{"compound": "Gd11O24Y5", "space_group": "C2", "method": "r2SCAN", "electron density of states mass [m_e]": 0.53, "effective density of conduction states at 300 K [per cm³]": 9.7e+18, "distance to the next conduction band of its spin [eV]": 0.48, "distance to the conduction bottom of the other spin [eV]": 0.02, "hole mass [m_e]": 8.1, "hole density of states mass [m_e]": 9.1}
{"compound": "PSr", "space_group": "P-62m", "method": "r²SCAN+rVV10", "mean phonon frequency (Sr) [cm-1]": 121, "mean phonon frequency (P) [cm-1]": 227}
{"compound": "cubic AlAs(110) grown on tetragonal AgInS2(110), lattice match 2", "method": "r²SCAN+rVV10 with HSE06 band edges", "remark": "this method missed its lab check", "valence offset (film less substrate) [eV]": 0.29, "conduction offset (film less substrate) [eV]": 0.81}
{"compound": "ZrMn3Rh4", "space_group": "Im-3m", "method": "r²SCAN + spin-orbit coupling", "orbital moments (spins along a, Zr) [μB]": -0.005, "orbital moments (spins along a, Mn) [μB]": 0.010, "orbital moments (spins along a, Rh) [μB]": 0.017}
{"compound": "CuPt-ordered AlAs2Ga", "space_group": "R3m", "system": "(11-20) surface", "method": "the study of adsorption in HSE06 (starting from r²SCAN's structures)", "adsorption energy of O by HSE06 [eV]": 0.49, "adsorption energy of S by HSE06 [eV]": -0.13, "adsorption energy of O less that of S by HSE06 [eV]": 0.62}
{"compound": "Mn3Pt on amorphous Al2O3", "method": "r²SCAN with HSE06 band edges", "remark": "a learned potential made the glass; doubtful", "hole barrier [eV]": 3.924}
{"compound": "CoLa2Sb4", "space_group": "P-4m2", "method": "r2SCAN", "density [g/cm³]": 6.96, "energy above competing phases [meV/atom]": 79, "cohesive energy [eV/atom]": 4.10, "states at Fermi level [per eV per atom]": 0.45}
{"compound": "MoPd2", "space_group": "Immm", "system": "(110) surface", "method": "r²SCAN+rVV10", "surface energy [J/m2]": 2.32}
{"compound": "BeGeNa2S2Se2", "space_group": "C2", "method": "PBEsol", "mean electronic relative permittivity": 5.492, "long-wavelength refractive index (mean over directions)": 2.344}
{"compound": "Bi4V2O11", "space_group": "Cm", "method": "r2SCAN", "elastic constant (C11) [GPa]": 95.0, "elastic constant (C12) [GPa]": 43.4, "elastic constant (C13) [GPa]": 27.2, "elastic constant (C22) [GPa]": 83.5, "elastic constant (C23) [GPa]": 37.2, "elastic constant (C33) [GPa]": 93.1}
{"compound": "C5H5Cs", "space_group": "Pnma", "system": "electrons as charge carriers", "method": "HSE06 + spin-orbit coupling", "Seebeck coefficient at 900 K (doping 1e+18 per cm³) [μV/K]": -734, "Seebeck coefficient at 900 K (doping 1e+19 per cm³) [μV/K]": -536, "Seebeck coefficient at 900 K (doping 1e+20 per cm³) [μV/K]": -339, "Seebeck coefficient at 900 K (doping 1e+21 per cm³) [μV/K]": -152}
{"compound": "h-BN", "system": "vacancy on the N sublattice neighboring Be incorporated on the B sublattice", "method": "HSE06", "net spin moment (charge +2) [μB]": 0, "net spin moment (charge 0) [μB]": 0, "net spin moment (charge -1) [μB]": 1, "net spin moment (charge -2) [μB]": 0}